Q: What does r2SCAN+rVV10 give for Bi2Po2S (R-3m)?
A: The average electron effective mass is 0.06 mₑ.

Task: estimate the r2SCAN result for IrAsP (P2_1/c).
Answer: E_hull 77 meV per atom, atomisation energy per atom 5.10 eV atom⁻¹, mass density 10.07 g/cm3 and formation energy E_f calculated with spin–orbit coupling (SOC) -0.632 eV atom⁻¹

Task: estimate the r2SCAN result for 6H-perovskite Ba3ScIr2O9.
Answer: mean atomic volume 13.8 Å³ per atom

Task: estimate the r2SCAN+rVV10 result for Hf3Ni3Sb4 (I-43d).
Answer: mean atomic volume 18.3 Å³ per atom